1. Ca$_2$BiF (P2$_1$/c): r2SCAN lattice thermal conductivity along the a axis at room temperature from the Boltzmann transport equation with r2SCAN 1.31 W/m-K, lattice contribution to the thermal conductivity along b at room temperature (Boltzmann transport, r2SCAN meta-GGA) 1.47 W/m-K, phonon thermal conductivity along the c axis at room temperature from r2SCAN Boltzmann transport calculations 1.15 W/m-K, MFP below which phonons contribute 50% of κ$_{lat}$ at room temperature (r²SCAN, BTE) 30.6 nm, isotope-pure κ$_{ph}$ at room temperature, averaged over directions (BTE, r2SCAN) 1.32 W/m-K, relative weight of four-phonon processes in the scattering of heat-conducting phonons at room temperature (r2SCAN Boltzmann transport) 16.5 %
2. Al2SbP (I-42d): r²SCAN+rVV10 lattice thermal conductivity along the a axis at room temperature from the Boltzmann transport equation with r2SCAN 32.55 W/m-K, lattice contribution to the thermal conductivity along b at room temperature (Boltzmann transport, r2SCAN meta-GGA) 32.55 W/m-K, phonon thermal conductivity along the c axis at room temperature from r2SCAN Boltzmann transport calculations 30.18 W/m-K, MFP below which phonons contribute 50% of κ$_{lat}$ at room temperature (r²SCAN, BTE) 539.5 nm, isotope-pure κ$_{ph}$ at room temperature, averaged over directions (BTE, r2SCAN) 32.14 W/m-K, relative weight of four-phonon processes in the scattering of heat-conducting phonons at room temperature (r2SCAN Boltzmann transport) 7.7 %
3. Ag$_2$ZnSnTe$_4$ (I$\bar{4}$): r2SCAN lattice thermal conductivity along the a axis at room temperature from the Boltzmann transport equation with r2SCAN 1.72 W/m-K, lattice contribution to the thermal conductivity along b at room temperature (Boltzmann transport, r2SCAN meta-GGA) 1.72 W/m-K, phonon thermal conductivity along the c axis at room temperature from r2SCAN Boltzmann transport calculations 1.66 W/m-K, MFP below which phonons contribute 50% of κ$_{lat}$ at room temperature (r²SCAN, BTE) 112.7 nm, isotope-pure κ$_{ph}$ at room temperature, averaged over directions (BTE, r2SCAN) 1.71 W/m-K, relative weight of four-phonon processes in the scattering of heat-conducting phonons at room temperature (r2SCAN Boltzmann transport) 25.9 %
4. CuIn$_3$Sb$_2$Te$_2$ (P$\bar{4}$m2): r2SCAN (remark: without scattering by electrons) lattice thermal conductivity along the a axis at room temperature from the Boltzmann transport equation with r2SCAN 7.43 W/m-K, lattice contribution to the thermal conductivity along b at room temperature (Boltzmann transport, r2SCAN meta-GGA) 7.43 W/m-K, phonon thermal conductivity along the c axis at room temperature from r2SCAN Boltzmann transport calculations 5.64 W/m-K, isotope-pure κ$_{ph}$ at room temperature, averaged over directions (BTE, r2SCAN) 6.88 W/m-K, κ$_L$ along the highest-κ direction at room temperature (r2SCAN, BTE) 7.43 W/m-K
5. Ca$_5$Ge$_3$O$_{11}$ (P$\bar{1}$): r2SCAN lattice thermal conductivity along the a axis at room temperature from the Boltzmann transport equation with r2SCAN 2.27 W/m-K, lattice contribution to the thermal conductivity along b at room temperature (Boltzmann transport, r2SCAN meta-GGA) 2.22 W/m-K, phonon thermal conductivity along the c axis at room temperature from r2SCAN Boltzmann transport calculations 1.56 W/m-K, MFP below which phonons contribute 50% of κ$_{lat}$ at room temperature (r²SCAN, BTE) 11.2 nm, isotope-pure κ$_{ph}$ at room temperature, averaged over directions (BTE, r2SCAN) 2.04 W/m-K, relative weight of four-phonon processes in the scattering of heat-conducting phonons at room temperature (r2SCAN Boltzmann transport) 13.3 %
6. LuBiTe$_3$ (R3m): r²SCAN+rVV10 lattice thermal conductivity along the a axis at room temperature from the Boltzmann transport equation with r2SCAN 2.86 W/m-K, lattice contribution to the thermal conductivity along b at room temperature (Boltzmann transport, r2SCAN meta-GGA) 2.86 W/m-K, phonon thermal conductivity along the c axis at room temperature from r2SCAN Boltzmann transport calculations 0.90 W/m-K, MFP below which phonons contribute 50% of κ$_{lat}$ at room temperature (r²SCAN, BTE) 43.5 nm, isotope-pure κ$_{ph}$ at room temperature, averaged over directions (BTE, r2SCAN) 2.22 W/m-K, relative weight of four-phonon processes in the scattering of heat-conducting phonons at room temperature (r2SCAN Boltzmann transport) 6.6 %